Simulation summary

[DFT-r2SCAN] Ti5GeSb2 in I4/mcm: reflectance (450 nm) = 45 %, reflectance (550 nm) = 43 %, reflectance (633 nm) = 46 %, reflectance (650 nm) = 47 %
[DFT-r2SCAN] orthorhombic Bi2Ca2O7 in Imma, No. 74: energy of formation = -1.9 eV/atom
[r2SCAN+rVV10] orthorhombic Hf3CBi2 in Immm, No. 71: permittivity at 633 nm (ε1) = 10, permittivity at 633 nm (ε2) = 14
[DFT-HSE06] wurtzite gallium mononitride in P63mc, No. 186, C–Mn complex (C_N–Mn_Ga) (remark: the host may rearrange around C_N(+3)): binding energy (positive if they attract) (Fermi level at the valence band's top) = 0.94 eV
[r2SCAN+rVV10] Ti2AlN(0001)/TbZn(111) junction: work of separation = 3.49 J/m², shortest distance across = 2.69 Å, contact potential = 1.08 eV
[r2SCAN+rVV10] C26H39Cl2N2O4Sc in C2: mean Bader basin volume (N) = 13.1 Å³, mean Bader basin volume (H) = 6.5 Å³, mean Bader basin volume (Sc) = 9.5 Å³, mean Bader basin volume (C) = 8.6 Å³, mean Bader basin volume (O) = 13.4 Å³, mean Bader basin volume (Cl) = 34.1 Å³
[DFT-r2SCAN] tetragonal GeSi11 in P-4m2, No. 115: computed band gap = 0.7 eV
[DFT-r2SCAN] β-RuP4 in P-1: mean on site force constant (Ru) = 305 N/m, mean on site force constant (P) = 253 N/m
[r2SCAN+rVV10] Sr2La2As3 in R-3m: shear modulus = 19 GPa, Young's modulus = 47 GPa
[DFT-r2SCAN] cubic U3CaRb4O12 in Im-3m, No. 229: volume = 16 Å³/atom
[r2SCAN + SOC] rhombohedral AlNb3As6O24 in R3, No. 146: valence spin splitting = 5 meV, valence spin splitting coefficient α = 0.07 eV Å, conduction spin splitting = 10 meV, conduction spin splitting coefficient α = 0.10 eV Å
[DFT-r2SCAN] orthorhombic In4SrGe2 in Cmmm, No. 65: electrons per atom (filled shells, Ge 4p) = 3.0, band centre from the Fermi level (filled shells, Ge 4p) = -2.82 eV